Sr4Pd2Bi5 (P2/m) was studied in r²SCAN+rVV10, where its hull distance equals 82 meV per atom, its E_coh equals 3.44 eV per atom, its N(EF) equals 0.39 per eV per atom, its bare Sommerfeld coefficient equals 10.0 mJ/(mol K²), its ρ_calc equals 7.75 g/cc and its E_form (SOC) equals -0.763 eV per atom.